DFT results

When BaGaNbO6Sr (space group F-43m) is calculated with PBE0, the εs is 37.2.
When C3H10Cd2N2Se2 (space group Cmc21) is calculated with r2SCAN+rVV10, the second-order elastic constant C44 is 6.0 GPa, the second-order elastic constant C55 is 4.8 GPa and the second-order elastic constant C66 is 4.1 GPa.
We ran r2SCAN with HSE06 band edges on Cl substituting for Se in PtSeSn (space group Pca21) (growth conditions most conducive to defect formation) (remark: further charges may be stable) and found that its E_form at the VBM (q = +1) is 0.16 eV and its E_form at the VBM (q = 0) is 0.80 eV.
When a neutral In vacancy in Ba5In4S7Te4 (space group Imm2) (indium-rich environment, lattice site 4d at (x, y, z) = (0, 0.3, 0.63)) is calculated with r2SCAN+rVV10, the formation energy is 3.29 eV.
We ran MACE-MPA-0 (machine-learned potential) on Ni7Pd (space group P-6m2) and found that its volume is 11.5 Å3/atom.
We ran DFT-r2SCAN on MgO2Zn (space group I-42d) (600 K) and found that its grain-interior phonon thermal conductivity parallel to a at 100 nm grain size is 7.8 W/(m·K), its κL ∥ b (within one 100 nm grain) is 7.8 W/(m·K) and its single-grain lattice thermal conductivity κl (c axis, 100 nm grain) is 8.3 W/(m·K).
We ran r2SCAN+rVV10 on NiRhTe4 (space group P2/m) and found that its ρλ along the worst axis is 34.7 ×10⁻¹⁶ Ω m².
When La2Pd4AgAs3 (space group P-4m2) is calculated with DFT-r2SCAN, the E_form is -0.90 eV per atom.
We ran r2SCAN+rVV10 on AcPaS4 (space group P4/mmm) and found that its average vibrational frequency of the actinium atoms is 87 cm⁻¹, its average vibrational frequency of the protactinium atoms is 97 cm⁻¹ and its average vibrational frequency of the sulfur atoms is 222 cm⁻¹.
When AlBa2H7 (space group C2/c) (600 K) is calculated with DFT-r2SCAN, the frequency at which the normalised accumulated lattice thermal conductivity reaches 50% is 40 cm⁻¹ and the frequency at which the normalised accumulated lattice thermal conductivity reaches 90% is 82 cm⁻¹.
We ran PET-MAD-S 1.6+D3(BJ) (machine-learned potential) on Te5Zr (space group Cmcm) (uniaxially strained by +1.5% along [001]) and found that its volume is 33.6 Å3/atom.
When BeTe(110) contacted by Co2Si is calculated with r2SCAN with HSE06 band edges (remark: this method failed a lab check: a barrier's change between two contacts on one III–V crystal; this method failed a lab check: a barrier's change between two nitrides or other such compounds on Si or Ge), the electron injection barrier is 1.60 eV and the hole injection barrier is 0.809 eV.
When Mg3Zn13 (space group Amm2) is calculated with DFT-r2SCAN, the shortest Zn–Zn bond length is 2.68 Å and the nearest-neighbour Mg–Zn distance is 2.77 Å.
We ran rVV10 on Bi substituting for Sn (next to 1 S and 5 Se) in VSnS2Se2 (space group Pm) (12.5% Bi) and found that its length of lattice vector a is 6.596 Å, its unit cell dimension b is 3.615 Å, its c-axis length is 11.68 Å, its average of the 6 shortest interatomic distances from the doping site is 2.879 Å and its relative variation of the volume per atom is 0.940 %.
We ran r2SCAN+rVV10 on F2O2Zn (space group P2/c) and found that its total magnetic moment per atom is 0.00 Bohr magnetons per atom.
We ran DFT-r2SCAN on Mg2Co5SnB2 (space group P4/mbm) and found that its main component Vzz of the EFG tensor at Mg is 0.59 ×10²¹ V/m², its EFG asymmetry parameter η at the Mg site is 0.01, its magnitude of the Mg quadrupole coupling constant is 2.83 MHz, its position of the highest-frequency peak in the magnesium NQR spectrum is 0.848 MHz, its main component Vzz of the EFG tensor at Sn is 11.6 ×10²¹ V/m² and its EFG asymmetry parameter η at the Sn site is 0.03.
When RbPb2PuO6 (space group R3) is calculated with DFT-r2SCAN, the theoretical bandgap energy is 1.57 eV.
We ran DFT-r2SCAN on CsH3Mg (space group R-3m) and found that its me* is 0.41 m0.
We ran DFT-r2SCAN on ScCoP (space group P21/m) and found that its Sc 3d orbital occupancy per atom is 2.1, its occupied Sc 3d band centre relative to EF is -2.67 eV, its Co 3d orbital occupancy per atom is 8.0, its occupied Co 3d band centre relative to EF is -1.97 eV, its P 3p orbital occupancy per atom is 3.9 and its occupied P 3p band centre relative to EF is -4.54 eV.
We ran r2SCAN with spin–orbit coupling on hole carriers in BF4Rb (space group Pnma) (remark: The holes are so heavy that they may hop rather than move in bands, which the calculation assumes) and found that its highest power factor normalised by the relaxation time at room temperature is 3.4 ×10¹⁰ W/(m K² s), its highest power factor normalised by the relaxation time at 600 K is 3.6 ×10¹⁰ W/(m K² s) and its highest power factor normalised by the relaxation time at 900 K is 3.2 ×10¹⁰ W/(m K² s).
When Cl6KPbY (space group P-31c) is calculated with r2SCAN+rVV10, the volume is 31.7 Å3/atom.
When hole carriers in LaN4Sr2Ta (space group Pmn21) is calculated with r2SCAN with spin–orbit coupling, the highest power factor normalised by the relaxation time at room temperature is 8.3 ×10¹⁰ W/(m K² s), the highest power factor normalised by the relaxation time at 600 K is 16 ×10¹⁰ W/(m K² s) and the highest power factor normalised by the relaxation time at 900 K is 22 ×10¹⁰ W/(m K² s).
When C26H16N6 (space group P-1) is calculated with r2SCAN+rVV10, the E_form is 0.14 eV per atom.
We ran optB88-vdW on Cd2HgMgSe4 (space group I-4) ((1,1) superlattice) and found that its hole conductivity effective mass (directional harmonic mean) is 0.177 m0.